## RbPd4S2 (Cmmm)
r2SCAN+rVV10 results
volume of the unit cell: 270.1 Å³
number of formula units Z: 2

## Co6OF11 (P1)
r2SCAN+U results
volume of the unit cell (Z = 1): 206.5 Å³

## CsCl-type RuTa
SCAN results
volume of the unit cell: 30.98 Å³
number of atoms in the cell: 2
volume per atom: 15.49 Å³

## Ir4SeS3F4 (R3m)
HSE06+D3 results
volume of the unit cell (hexagonal axes): 590.4 Å³
number of formula units Z: 3

## TaNbCo2Ge2 (P-4m2)
hybrid DFT (HSE06) results
volume of the unit cell: 89.82 Å³
number of formula units Z: 1
volume per atom: 14.97 Å³

## Cs3RbSe2 (I-42d)
hybrid DFT (HSE06) results
volume of the unit cell (24 atoms): 1170 Å³
volume per atom: 48.74 Å³

## La6Zn5In (Cmmm)
DFT (r2SCAN) results
volume of the unit cell: 654.2 Å³
number of formula units Z: 2

## LiGaO2 (lithium gallate) (P6_3/mmc)
vdW-DF-C09 results
volume of the unit cell: 88.68 Å³
number of formula units Z: 2

## PtAg8 (I4/mmm)
DFT (r2SCAN) results
volume of the unit cell (Z = 2): 305.5 Å³

## Sc4In2O (I4/mmm)
DFT (r2SCAN) results
volume of the unit cell (14 atoms): 286.4 Å³

## Y2Sc3N5 (Immm)
PET-OMat-S (machine-learned potential) results
volume of the unit cell: 257.2 Å³
number of atoms in the cell: 20

## HfSiC2 (P3m1)
DFT (PBE) results
volume of the unit cell (8 atoms): 106.1 Å³
volume per atom: 13.26 Å³

## Mg2AlB4O (R-3m)
DFT (r2SCAN) results
volume of the unit cell (hexagonal axes, 48 atoms): 459.8 Å³

## MnFe2Pt3Ni6 (Pmm2)
DFT (PBEsol) results
volume of the unit cell: 144.3 Å³
number of atoms in the cell: 12

## PtInGa (F-43m)
DFT (PBEsol) results
volume of the unit cell: 234.0 Å³
number of atoms in the cell: 12

## Li2La8Si6O25 (P3)
DFT (r2SCAN) results
volume of the unit cell (Z = 1): 567.0 Å³